Compound  Symmetry  Case  Theory  Result
SbTe₃  R-3m, no. 166  element: Te  r2SCAN, with a core hole  mean Te 3d5/2 core-level binding energy from core-hole calculations 572.82 eV; site-to-site spread in Te 3d5/2 binding energy (max − min) 1.54 eV
Na₆Te₅  Imm2, no. 44  element: Te  r2SCAN, with a core hole  mean Te 3d5/2 core-level binding energy from core-hole calculations 572.12 eV
LuPt₂Te₆  P-3m1, no. 164  element: Te  r2SCAN, with a core hole  mean Te 3d5/2 core-level binding energy from core-hole calculations 572.43 eV; site-to-site spread in Te 3d5/2 binding energy (max − min) 1.43 eV